According to GGA-PBEsol, As1 P1 Ta2 (Cm, #8) has a volume of the conventional unit cell of 259.6 Å³ and a number of formula units Z of 4. At the GGA-PBE level, CuNi11Al4 (Pm-3m) shows a volume of the conventional unit cell of 183.6 Å³, a number of atoms in the cell of 16 and a volume per atom of 11.47 Å³. At the r2SCAN+rVV10 level, K1 La1 S4 Si1 (P2_1/m, #11) shows a volume of the conventional unit cell (Z = 2) of 353.9 Å³ and a volume per atom of 25.28 Å³. According to PET-OMat-S (machine-learned potential), SrGeSe2 (Pmc21) has a volume of the conventional unit cell (8 atoms) of 215.8 Å³ and a volume per atom of 26.97 Å³. According to r2SCAN+rVV10, Bi1 Br1 Pt1 (F-43m, #216) has a volume of the conventional unit cell (48 atoms) of 1392 Å³. According to PBE0, F4 Rb1 Tc1 (C2/c, #15) has a volume of the conventional unit cell of 441.8 Å³ and a number of atoms in the cell of 24. At the PET-MAD-S 1.6+D3(BJ) (machine-learned potential) level, As2 S2 Se1 (Cm, #8) shows a volume of the conventional unit cell of 454.6 Å³, a number of atoms in the cell of 20 and a volume per atom of 22.73 Å³. According to r²SCAN, Al1 Ga1 In1 P3 (Cmc2_1, #36) has a volume of the conventional unit cell (24 atoms) of 529.8 Å³. At the GGA-PBEsol level, Nb2 Ta1 (C2/m, #12) shows a volume of the conventional unit cell (6 atoms) of 105.3 Å³ and a volume per atom of 17.55 Å³. At the PET-OMat-S (machine-learned potential) level, Ag2 Al1 Li1 (Fm-3m, #225) shows a volume of the conventional unit cell of 254.5 Å³, a number of formula units Z of 4 and a volume per atom of 15.91 Å³. According to r²SCAN, Cu2 Pd1 Y2 (C2/m, #12) has a volume of the conventional unit cell of 400.4 Å³, a number of atoms in the cell of 20 and a volume per atom of 20.02 Å³. At the r²SCAN level, Co5Mo7N12 (P-31m) shows a volume of the conventional unit cell (24 atoms) of 231.6 Å³.